Computed values

| crystal | space group | case | functional | result |
|---|---|---|---|---|
| Bi1 Se2 | #12 | at 600 K | r2SCAN+rVV10 | lattice contribution to the thermal conductivity parallel to a 0.61 W/m-K; lattice thermal conductivity along [010] 1.5 W/m-K; lattice thermal conductivity along [001] 0.66 W/m-K |
| ordered GaAs0.4Sb0.6 | #119 | - | r²SCAN | formation enthalpy -0.29 eV atom⁻¹ |
| Mg2RhAl3 | R-3m | - | SevenNet-l3i5 (machine-learned potential) | frequency of the lowest Γ-point optical mode (negative values denote imaginary frequencies) 105.4 cm⁻¹ |
| Bi1 Cr2 Mn1 O8 | #65 | - | r2SCAN+U | Fermi-level DOS including spin-orbit effects 0.18 per eV per atom |
| VW2Mo | F-43m | - | r²SCAN | electron-phonon resistivity at 300 K 4.3 μΩ·cm |
| Pt5 Sn2 | #123 | - | MACE-MPA-0 (machine-learned potential) | bulk modulus B0 158 GPa |
| monolayer arsenene on HfTe2 | - | - | r2SCAN+rVV10 | ideal work of separation (unrelaxed) 0.227 J/m²; interface distance d 3.59 Å; work function Φ of the contact 4.88 eV; vacuum level (VL) shift due to the added sheet -0.0330 eV |
| Ga2 Rh3 V1 | #123 | - | r²SCAN | formation enthalpy -0.63 eV atom⁻¹ |
| Mg2 O8 V3 | #12 | - | r2SCAN+U | rms atomic displacement of magnesium per Cartesian direction at 298 K 0.083 Å; rms atomic displacement of vanadium per Cartesian direction at 298 K 0.070 Å; rms atomic displacement of oxygen per Cartesian direction at 298 K 0.078 Å |
| film of tetragonal CuAlSe2(110) on tetragonal SnO(001) | - | - | r2SCAN+rVV10 with HSE06 band edges | VBO (film − the substrate) -0.622 eV; CBO (film − the substrate) 1.45 eV |
| C15H11Br2N3Zn | #15 | - | r2SCAN+rVV10 shifted to the HSE06 gap | n(589 nm) at 56° from c 1.65; index of refraction for b-polarized light (589 nm) 2.09; 589 nm refractive index along an indicatrix axis inclined at 18° to a 2.15 |
| Ga4Sb3P | I-42m | - | r²SCAN | calculated electronic band gap 0.70 eV |
| Ti2 Zn1 Zr2 | #65 | on the lattice of Zr2Ti2Ag | r2SCAN+SOC | calculated electronic band gap 0.00 eV |
| O7 V3 | #59 | - | r2SCAN+U+rVV10 | net spin moment 0.10 μ_B/atom |
| F6 K2 Ti1 | #186 | - | r²SCAN | main component Vzz of the EFG tensor at Ti 0.86 ×10²¹ V/m²; EFG asymmetry (Ti) 0.00; abs(CQ) for Ti 5.15 MHz; highest nuclear quadrupole resonance frequency of titanium 1.10 MHz |
| ordered Cs0.375Rb0.5K0.125Cl | #166 | - | r2SCAN+rVV10 | avg. Bader vol. (Cs) 38.8 Å³; avg. Bader vol. (Rb) 29.1 Å³; avg. Bader vol. (K) 23.7 Å³; avg. Bader vol. (Cl) 39.9 Å³ |